First-principles data

At the r2SCAN+U+rVV10 level, Rb2NaCrI6 (C2/m, No. 12) shows a quadrupole coupling size (Na) of 0.733 MHz, a highest NQR line (Na) of 0.369 MHz, a field gradient Vzz (Cr) of 1.68 ×10²¹ V/m², a field gradient's asymmetry (Cr) of 0.00, a quadrupole coupling size (Cr) of 6.11 MHz and a highest NQR line (Cr) of 3.05 MHz.
At the DFT (r2SCAN) level, GdBiO3 (R-3, No. 148) shows a quadrupole coupling size (Bi) of 436 MHz, a highest NQR line (Bi) of 72.6 MHz, a field gradient Vzz (O) of 4.36 ×10²¹ V/m², a field gradient's asymmetry (O) of 0.64, a quadrupole coupling size (O) of 2.70 MHz and a highest NQR line (O) of 0.758 MHz.
At the DFT (r2SCAN) level, Rb2Co2PtS4 (Fmmm) shows a quadrupole coupling size (Co) of 114 MHz, a highest NQR line (Co) of 24.1 MHz, a field gradient Vzz (S) of 5.80 ×10²¹ V/m², a field gradient's asymmetry (S) of 0.62, a quadrupole coupling size (S) of 9.74 MHz and a highest NQR line (S) of 5.17 MHz.
According to r2SCAN+rVV10, HfZrSe4 (C2/m, No. 12) has a quadrupole coupling size (Zr) of 8.48 MHz and a highest NQR line (Zr) of 2.54 MHz.
According to DFT (r2SCAN), Sr2Cu2Al3 (C2/m) has a quadrupole coupling size (Cu) of 10.3 MHz and a highest NQR line (Cu) of 5.38 MHz.
According to DFT (r2SCAN), LaCoCuGe2 (I-4m2) has a quadrupole coupling size (Co) of 30.6 MHz, a highest NQR line (Co) of 6.57 MHz, a field gradient Vzz (Cu) of -0.92 ×10²¹ V/m², a field gradient's asymmetry (Cu) of 0.00, a quadrupole coupling size (Cu) of 4.92 MHz and a highest NQR line (Cu) of 2.46 MHz.
According to r2SCAN+U, Sm2NiMnO6 (P21/c) has a quadrupole coupling size (Mn) of 6.79 MHz and a highest NQR line (Mn) of 1.93 MHz.
At the DFT (r2SCAN) level, ZrPt4In (Cmcm, No. 63) shows a quadrupole coupling size (In) of 318 MHz and a highest NQR line (In) of 52.9 MHz.
According to r2SCAN+rVV10, C16H16N2O4Zn (P2/c) has a quadrupole coupling size (Zn) of 7.82 MHz and a highest NQR line (Zn) of 2.33 MHz.
At the r2SCAN+rVV10 level, ZrTi2Te4 (C2/m, No. 12) shows a quadrupole coupling size (Ti) of 16.5 MHz and a highest NQR line (Ti) of 3.44 MHz.
According to r2SCAN+U+rVV10, MnAl2I8 (C2/m) has a quadrupole coupling size (Al) of 3.64 MHz and a highest NQR line (Al) of 1.01 MHz.
According to DFT (r2SCAN), SrNi3Ge2 (P63/mmc, No. 194) has a quadrupole coupling size (Ge) of 8.21 MHz and a highest NQR line (Ge) of 1.37 MHz.
According to DFT (r2SCAN), Pd6In2B (P4/mmm) has a quadrupole coupling size (B) of 0.273 MHz and a highest NQR line (B) of 0.136 MHz.
At the r2SCAN+rVV10 level, CuInBr4 (P-42c, No. 112) shows a quadrupole coupling size (In) of 4.48 MHz, a highest NQR line (In) of 0.724 MHz, a field gradient Vzz (Br) of 33.0 ×10²¹ V/m², a field gradient's asymmetry (Br) of 0.72, a quadrupole coupling size (Br) of 246 MHz and a highest NQR line (Br) of 133 MHz.
According to DFT (r2SCAN), Ti2NiSb (P21/m, No. 11) has a quadrupole coupling size (Sb) of 29.1 MHz and a highest NQR line (Sb) of 7.78 MHz.
At the DFT (r2SCAN) level, PtCuZn2 (P4/mmm, No. 123) shows a quadrupole coupling size (Zn) of 11.9 MHz and a highest NQR line (Zn) of 3.51 MHz.
At the DFT (r2SCAN) level, Mg3Pd3Ga (R-3m) shows a quadrupole coupling size (Pd) of 130 MHz, a highest NQR line (Pd) of 38.8 MHz, a field gradient Vzz (Ga) of 6.45 ×10²¹ V/m², a field gradient's asymmetry (Ga) of 0.00, a quadrupole coupling size (Ga) of 26.7 MHz and a highest NQR line (Ga) of 13.3 MHz.
According to DFT (r2SCAN), Ir3InGa2 (P4/mmm, No. 123) has a quadrupole coupling size (Ga) of 3.62 MHz and a highest NQR line (Ga) of 1.81 MHz.
At the r2SCAN+rVV10 level, C12H16ClN (P21, No. 4) shows a quadrupole coupling size (Cl) of 5.39 MHz and a highest NQR line (Cl) of 2.78 MHz.
At the DFT (r2SCAN) level, Sc2Mn3Co (Cmcm) shows a quadrupole coupling size (Co) of 29.3 MHz and a highest NQR line (Co) of 5.67 MHz.
At the r2SCAN+U level, kutnahorite (CaMn(CO3)2) shows a quadrupole coupling size (Mn) of 7.29 MHz, a highest NQR line (Mn) of 2.19 MHz, a field gradient Vzz (C) of 3.00 ×10²¹ V/m², a field gradient's asymmetry (C) of 0.00, a field gradient Vzz (O) of 12.3 ×10²¹ V/m² and a field gradient's asymmetry (O) of 0.94.
At the DFT (r2SCAN) level, CsK2Mg2F7 (I4/mmm) shows a quadrupole coupling size (K) of 1.55 MHz, a highest NQR line (K) of 0.774 MHz, a field gradient Vzz (Mg) of -0.122 ×10²¹ V/m², a field gradient's asymmetry (Mg) of 0.00, a quadrupole coupling size (Mg) of 0.587 MHz and a highest NQR line (Mg) of 0.176 MHz.
According to DFT (r2SCAN), CaNiGa3 (Cmcm) has a quadrupole coupling size (Ni) of 6.56 MHz and a highest NQR line (Ni) of 3.48 MHz.
At the DFT (r2SCAN) level, Cu2AuGeS4 (I-42m, No. 121) shows a quadrupole coupling size (Ge) of 5.46 MHz, a highest NQR line (Ge) of 0.910 MHz, a field gradient Vzz (S) of 11.1 ×10²¹ V/m², a field gradient's asymmetry (S) of 0.35, a quadrupole coupling size (S) of 18.6 MHz and a highest NQR line (S) of 9.49 MHz.
According to DFT (r2SCAN), LaBiScO2 (Cmcm, No. 63) has a quadrupole coupling size (Bi) of 736 MHz, a highest NQR line (Bi) of 123 MHz, a field gradient Vzz (Sc) of 5.82 ×10²¹ V/m², a field gradient's asymmetry (Sc) of 0.18, a quadrupole coupling size (Sc) of 30.9 MHz and a highest NQR line (Sc) of 6.61 MHz.
According to DFT (r2SCAN), Ti2Cu2In (P4/mbm) has a quadrupole coupling size (Cu) of 13.6 MHz, a highest NQR line (Cu) of 6.86 MHz, a field gradient Vzz (In) of 9.34 ×10²¹ V/m², a field gradient's asymmetry (In) of 0.01, a quadrupole coupling size (In) of 174 MHz and a highest NQR line (In) of 29.1 MHz.
At the DFT (r2SCAN) level, Ca2BiSbO6 (P21/m, No. 11) shows a quadrupole coupling size (Sb) of 284 MHz and a highest NQR line (Sb) of 85.3 MHz.
According to DFT (r2SCAN), Mg2Ni3In2 (R-3m, No. 166) has a quadrupole coupling size (In) of 189 MHz and a highest NQR line (In) of 31.5 MHz.
According to r2SCAN+rVV10, Ba2Ga3Bi2 (C2/m, No. 12) has a quadrupole coupling size (Bi) of 552 MHz and a highest NQR line (Bi) of 89.4 MHz.
At the r2SCAN+U level, TiOF (P2/m, No. 10) shows a quadrupole coupling size (O) of 2.18 MHz, a highest NQR line (O) of 0.654 MHz, a field gradient Vzz (F) of 9.01 ×10²¹ V/m² and a field gradient's asymmetry (F) of 0.14.
At the DFT (r2SCAN) level, TiCoAl2 (Cmcm) shows a quadrupole coupling size (Co) of 22.9 MHz, a highest NQR line (Co) of 4.70 MHz, a field gradient Vzz (Al) of 1.72 ×10²¹ V/m², a field gradient's asymmetry (Al) of 0.09, a quadrupole coupling size (Al) of 6.11 MHz and a highest NQR line (Al) of 1.83 MHz.
According to DFT (r2SCAN), Hf2TaNi9 (P4/mmm) has a quadrupole coupling size (Ta) of 538 MHz and a highest NQR line (Ta) of 115 MHz.